Simulation summary

Calculations on Ag3AsO3 (R3c, rhombohedral) with r²SCAN yield a unit cell volume (hexagonal axes) of 595.7 Å³ and a number of atoms in the cell of 42.
Calculations on MgScYO4 (Aem2) with PBE yield a conventional cell volume (28 atoms) of 344.5 Å³.
With r²SCAN, we obtain for Ti5In4Al (P4/mmm) a unit cell volume of 183.5 Å³ and a number of formula units Z of 1.
With r2SCAN+rVV10, we obtain for Ru2SiO7 (C2/c, monoclinic) a unit cell volume of 381.2 Å³ and a number of formula units Z of 4.
With r2SCAN+D3(BJ)-ATM, we obtain for K2PtTe2 (Cmc21, orthorhombic) a conventional cell volume (20 atoms) of 654.2 Å³.
Calculations on KFePb2O6 (R3, rhombohedral) with r²SCAN (remark: not the ground state) yield a unit-cell volume (hexagonal axes) of 441.6 Å³, a number of formula units Z of 3 and a volume per atom of 14.72 Å³.
With PBEsol, we obtain for LuYSi2O7 (C2/c, monoclinic) a conventional cell volume (Z = 4) of 561.7 Å³.
With PBEsol, we obtain for Hf3ScCo2 (Fmm2, orthorhombic) a unit cell volume of 419.0 Å³ and a number of atoms in the cell of 24.
With PET-OMat-S (machine-learned potential), we obtain for AgBC4N4 (P-43m, cubic) a volume of the unit cell of 191.6 Å³, a number of atoms in the cell of 10 and a volume per atom of 19.16 Å³.
With PET-MAD-S 1.6 (machine-learned potential), we obtain for Fr2RbH3 (I4/mmm, tetragonal) a unit cell volume (Z = 2) of 380.1 Å³.
Calculations on 1T-NiTe2 (P-3m1, trigonal) with PET-OMat-S (machine-learned potential) yield a unit cell volume of 68.37 Å³ and a number of formula units Z of 1.
With rSCAN, we obtain for Au2CdSiSe4 (I-42m, tetragonal) a unit-cell volume of 406.9 Å³, a number of formula units Z of 2 and a volume per atom of 25.43 Å³.
Calculations on PtNO2F6 (Cmmm) with rev-vdW-DF2 yield a unit cell volume of 258.2 Å³ and a number of formula units Z of 2.
Calculations on Li2H6S3O (Cm) with HSE06+D3 yield a unit cell volume of 333.0 Å³, a number of atoms in the cell of 24 and a volume per atom of 13.87 Å³.
With SevenNet-0 (machine-learned potential), we obtain for PbRuO3 (I4/mcm, tetragonal) a cell volume V (20 atoms) of 255.0 Å³.
Calculations on Ti3Co2Ga3 (P4/mmm, tetragonal) with r²SCAN yield a unit cell volume of 112.7 Å³ and a number of formula units Z of 1.
With PBEsol, we obtain for CeIr2P2 (I4/mmm, tetragonal) a volume of the unit cell of 159.5 Å³ and a number of atoms in the cell of 10.
With r²SCAN, we obtain for ZrTaONS2 (P21) a volume of the unit cell of 179.6 Å³, a number of formula units Z of 2 and a volume per atom of 14.97 Å³.
With PET-OMAD-S (machine-learned potential), we obtain for BaSnS3 (P63/mmc) a cell volume of 251.6 Å³ and a number of atoms in the cell of 10.
Calculations on Fe5B2Si (I4/mcm, tetragonal) with PET-OMat-S (machine-learned potential) yield a volume of the conventional unit cell of 310.1 Å³ and a number of atoms in the cell of 32.
Calculations on Cs2W3O9(TeO3) (P63, hexagonal) with vdW-DF-cx yield a unit cell volume (Z = 2) of 576.0 Å³.
Calculations on LiTa2CS2 (P-3m1, trigonal) with r²SCAN yield a cell volume V (Z = 1) of 85.80 Å³.
With rVV10, we obtain for C20H46N2O2Zn2 (P-1) (remark: doubtful: the cell isn't fully relaxed) a unit cell volume of 584.0 Å³ and a number of atoms in the cell of 72.
Calculations on MnFe3Pd2Pt2 (P4mm, tetragonal) with PBE yield a volume of the unit cell of 113.3 Å³ and a number of atoms in the cell of 8.
Calculations on Ag2Au (I4/mmm) with PET-OMat-S (machine-learned potential) yield a unit cell volume (6 atoms) of 106.9 Å³.
Calculations on Ag2HgSnSe2Te2 (Fmm2, orthorhombic) with PET-OMAD-S (machine-learned potential) yield a conventional cell volume (Z = 4) of 962.7 Å³.
Calculations on Pb2CdSnTe4 (P4/mmm) with PBEsol yield a conventional cell volume (Z = 1) of 250.4 Å³.
With r²SCAN, we obtain for Na3Cd2IrO6 (C2/m, monoclinic) a unit cell volume (Z = 2) of 295.9 Å³.
Calculations on Ga3AlSb2As2 (Amm2, orthorhombic) with mBEEF yield a unit cell volume of 412.7 Å³ and a number of formula units Z of 2.
With rev-vdW-DF2, we obtain for Hf2SnSe6 (C2/m, monoclinic) a unit cell volume of 471.2 Å³ and a number of formula units Z of 2.
Calculations on Ta3Pt (Pm-3n) with MACE-MPA-0 (machine-learned potential) yield a cell volume of 136.7 Å³ and a number of formula units Z of 2.
With r²SCAN, we obtain for half-Heusler LuNiBi (F-43m) a cell volume of 257.4 Å³, a number of formula units Z of 4 and a volume per atom of 21.45 Å³.